Simulation summary

crystal  space group  theory  mean interlayer spacing ⟨d⟩ [Å]
SbBr3  C2/m  PBE+D3(BJ)  6.422